DFT results

We ran AM05 on Cs2TlAgBr6 (Fm-3m) and found that its unit cell volume (Z = 4) is 1376 Å³. When TiVF6 (Fm-3m) is calculated with r²SCAN+U, the unit cell volume is 479.4 Å³ and the number of atoms in the cell is 32. When La2Pd2Au3 (No. 12) is calculated with r2SCAN meta-GGA, the unit cell volume is 303.6 Å³ and the number of atoms in the cell is 14. When HfIrAgSn (I-4m2) is calculated with PET-OMAD-S (machine-learned potential) (remark: doubtful: it relaxed to a cell whose proportions differ from the given one's by over 8%), the unit cell volume is 141.0 Å³, the number of formula units Z is 2 and the volume per atom is 17.62 Å³. When ScTa5 (No. 189) is calculated with DFT (PBEsol), the unit cell volume (Z = 1) is 111.6 Å³ and the volume per atom is 18.60 Å³. We ran SG4 on Ti3Ga (Pm-3n) and found that its unit cell volume is 125.9 Å³, its number of atoms in the cell is 8 and its volume per atom is 15.74 Å³. When TiAl3-type TaGa3 is calculated with DFT-LDA, the unit cell volume (Z = 2) is 120.4 Å³ and the volume per atom is 15.05 Å³. We ran PET-MAD-S 1.6 (machine-learned potential) on KTlInF7 (No. 38) and found that its unit cell volume is 313.7 Å³, its number of atoms in the cell is 20 and its volume per atom is 15.68 Å³. We ran rSCAN on LiHg2InS4 (No. 82) and found that its unit cell volume is 388.0 Å³, its number of atoms in the cell is 16 and its volume per atom is 24.25 Å³. When CuNi4Se5 (No. 160) is calculated with r²SCAN+rVV10, the unit cell volume (hexagonal axes) is 1452 Å³ and the number of atoms in the cell is 90. We ran r2SCAN meta-GGA on K3V3O8 (No. 164) and found that its unit cell volume is 202.0 Å³ and its number of formula units Z is 1. When NaMnSb (No. 63) is calculated with r²SCAN+rVV10, the unit cell volume (12 atoms) is 286.3 Å³ and the volume per atom is 23.86 Å³. We ran r2SCAN meta-GGA on perovskite NaMgF3 (No. 62) and found that its unit cell volume (20 atoms) is 219.7 Å³ and its volume per atom is 10.98 Å³. We ran r2SCAN meta-GGA on Ba2SnPbS4 (No. 4) and found that its unit cell volume is 483.2 Å³ and its number of atoms in the cell is 16. When Nb2Hf2C3 (I4/mmm) is calculated with DFT (PBE), the unit cell volume is 188.8 Å³ and the number of formula units Z is 2. We ran r2SCAN meta-GGA on AgCuAuI4 (No. 5) and found that its unit cell volume is 469.6 Å³ and its number of formula units Z is 2. When Ag3Zn6Ga2BO12 (No. 23) is calculated with DFT (PBEsol), the unit cell volume (48 atoms) is 565.9 Å³. When ZnSb2Te (No. 160) is calculated with SCAN+rVV10, the unit cell volume (hexagonal axes, Z = 3) is 366.9 Å³. We ran r2SCAN meta-GGA on Ti4Ni5Zn (No. 123) and found that its unit cell volume (Z = 1) is 130.0 Å³. We ran MEAM (force field) on MnFe5CoNi (Immm) and found that its unit cell volume (16 atoms) is 187.2 Å³. We ran MACE-MPA-0+D3(BJ) (machine-learned potential) on CdZnTe2 (No. 156) and found that its unit cell volume is 254.4 Å³ and its number of formula units Z is 2. We ran r²SCAN+U+rVV10 on CsMnPuCl6 (No. 149) and found that its unit cell volume (Z = 1) is 309.0 Å³. When Ba3BrCl5 (No. 38) is calculated with optB88-vdW, the unit cell volume is 555.8 Å³, the number of formula units Z is 2 and the volume per atom is 30.88 Å³. When Na2Ti6O13 (C2/m) is calculated with r2SCAN meta-GGA, the unit cell volume is 512.0 Å³ and the number of atoms in the cell is 42.